Simulation summary

When L12 CrNi3 (Pm-3m, cubic) is calculated with SCAN+rVV10, the volume of the unit cell is 43.04 Å³ and the number of formula units Z is 1.

We ran r²SCAN+rVV10 on La3IrS2 (I4/mmm, tetragonal) and found that its volume of the unit cell (Z = 2) is 311.0 Å³.

When HoRuSi (Pnma, orthorhombic) is calculated with DFT-r2SCAN, the volume of the unit cell is 210.8 Å³, the number of atoms in the cell is 12 and the volume per atom is 17.57 Å³.

We ran DFT (LDA) on Pt3AgIn2 (P4/mmm, tetragonal) and found that its volume of the unit cell is 97.63 Å³ and its number of atoms in the cell is 6.

We ran DFT-HSE06 on K4Ca4AsP3 (I4mm) and found that its volume of the unit cell is 768.3 Å³ and its number of atoms in the cell is 24.

When Fe5GaAl2 (P4/mmm, tetragonal) is calculated with DFT-r2SCAN, the volume of the unit cell is 92.80 Å³ and the number of atoms in the cell is 8.

We ran SevenNet-0 (machine-learned potential) on RbTlS (P3m1) and found that its volume of the unit cell (Z = 1) is 120.2 Å³ and its volume per atom is 40.06 Å³.

When TlGa19As20 (I-4) is calculated with r²SCANh, the volume of the unit cell is 1832 Å³ and the number of atoms in the cell is 80.

When Sr2Ni4Mg3Zn3 (Cmmm, orthorhombic) is calculated with BLYP, the volume of the unit cell (24 atoms) is 468.3 Å³.

When Sn2CdO2I2 (C2/m, monoclinic) is calculated with vdW-DF-cx, the volume of the unit cell (14 atoms) is 337.7 Å³.

We ran DFT-r2SCAN on Pt3Ge2 (Pnma, orthorhombic) and found that its volume of the unit cell is 644.4 Å³, its number of formula units Z is 8 and its volume per atom is 16.11 Å³.

When CaY3 (P-6m2, hexagonal) is calculated with PET-OMat-S (machine-learned potential), the volume of the unit cell (4 atoms) is 138.1 Å³.

We ran DFT-PBE on LiBeGe (P-6m2, hexagonal) and found that its volume of the unit cell (Z = 1) is 41.43 Å³.

We ran rev-vdW-DF2 on PbSe (Cmcm) and found that its volume of the unit cell is 229.6 Å³ and its number of formula units Z is 4.

When Na3Pd4Sc3Te14 (R3m, rhombohedral) is calculated with r²SCAN+rVV10, the volume of the unit cell (hexagonal axes) is 1913 Å³, the number of formula units Z is 3 and the volume per atom is 26.57 Å³.

We ran PET-MAD-S 1.6 (machine-learned potential) on N2H8AtCl (F-43m) and found that its volume of the unit cell is 587.8 Å³ and its number of atoms in the cell is 48.

When AgInSn2S6 (I41/amd) is calculated with DFT-r2SCAN, the volume of the unit cell is 1850 Å³ and the number of formula units Z is 8.

We ran r²SCAN+rVV10 on FePd2Pt (P4/mmm, tetragonal) and found that its volume of the unit cell (Z = 1) is 57.22 Å³.

We ran r²SCAN+D4 on zircon-type ScPO4 (I41/amd) and found that its volume of the unit cell (24 atoms) is 249.6 Å³.

We ran r²SCAN+D3(BJ)-ATM on CdZnSe2 (P-4m2, tetragonal) and found that its volume of the unit cell (4 atoms) is 101.3 Å³.

We ran PBE+D3(BJ) on HfSnO4 (P-3m1, trigonal) and found that its volume of the unit cell is 82.81 Å³ and its number of atoms in the cell is 6.

When PbSiCSn (R3m, rhombohedral) is calculated with rev-vdW-DF2, the volume of the unit cell (hexagonal axes) is 503.6 Å³, the number of atoms in the cell is 24 and the volume per atom is 20.98 Å³.

We ran DFT-r2SCAN on La2Fe2Si2C (C2/m, monoclinic) and found that its volume of the unit cell (14 atoms) is 256.8 Å³ and its volume per atom is 18.34 Å³.

We ran SevenNet-0 (machine-learned potential) on In6AlN7 (C2/m, monoclinic) and found that its volume of the unit cell (Z = 2) is 354.2 Å³ and its volume per atom is 12.65 Å³.

When In3Sb2As (I4/mmm, tetragonal) is calculated with DFT-r2SCAN, the volume of the unit cell (12 atoms) is 318.9 Å³ and the volume per atom is 26.58 Å³.

We ran HSE06+D3(BJ) on IBrCl2 (Cm, monoclinic) and found that its volume of the unit cell (8 atoms) is 275.7 Å³.

We ran DFT-r2SCAN on TlPr2MnTe5 (P2/c) and found that its volume of the unit cell (Z = 4) is 1194 Å³.

When Au4Ca4BiSb3 (P-43m) is calculated with vdW-DF-cx, the volume of the unit cell (12 atoms) is 314.9 Å³.

When cubic perovskite SrNbO3 (Pm-3m, cubic) is calculated with BLYP, the volume of the unit cell (5 atoms) is 69.09 Å³ and the volume per atom is 13.82 Å³.

When Au4Cu (I4/mmm, tetragonal) is calculated with r²SCAN+D4+SOC, the volume of the unit cell is 160.2 Å³, the number of formula units Z is 2 and the volume per atom is 16.02 Å³.

We ran r²SCAN+rVV10 on Ta3Sb4 (C2/m) and found that its volume of the unit cell is 1197 Å³ and its number of atoms in the cell is 56.

We ran DFT-HSE06 on BeZn2CdSeTe3 (Pm, monoclinic) and found that its volume of the unit cell (8 atoms) is 217.8 Å³ and its volume per atom is 27.22 Å³.